DFT results

r2SCAN+rVV10 predicts that elemental ruthenium (Ru) (#225) has a cell volume V of 54.13 Å³ and a number of atoms in the cell of 4.
r²SCAN predicts that In3AsO7 (C2221) has a cell volume V of 500.3 Å³ and a number of atoms in the cell of 44.
HSE06+D3(BJ) gives PtHf2S6 (#164) a cell volume V (9 atoms) of 177.8 Å³.
rev-vdW-DF2 gives CuAuBr6 (#148) a cell volume V (hexagonal axes, 24 atoms) of 631.9 Å³.
r²SCAN gives Si2S3O (C2) a cell volume V of 246.8 Å³ and a number of formula units Z of 2.
r²SCAN predicts that 6H-zinc monosulfide (#186) has a cell volume V of 234.9 Å³ and a number of atoms in the cell of 12.
MACE-MPA-0+D3(BJ) (machine-learned potential) predicts that C5H5ClIN (#11) (remark: doubtful: it relaxed to a cell whose proportions differ from the given one's by over 8%) has a cell volume V (26 atoms) of 380.5 Å³.
PBE predicts that NaTl-type ZnLi has a cell volume V (Z = 8) of 234.9 Å³.